First-principles data

Within r²SCAN, rock-salt PbTe in Fm-3m is found to have a unit cell volume of 277.7 Å³ and a number of formula units Z of 4.

SbSAt in P21/m was studied in LDA+SOC, where its volume of the unit cell (6 atoms) equals 194.4 Å³.

Sr₅Ca₄MgTe₁₀ (strontium calcium magnesium telluride) in No. 166 was studied in r²SCAN, where its unit cell volume (hexagonal axes) equals 2063 Å³ and its number of formula units Z equals 3.

Li₃P (lithium phosphide) in No. 160 was studied in LAK, where its cell volume (hexagonal axes, 36 atoms) equals 522.0 Å³.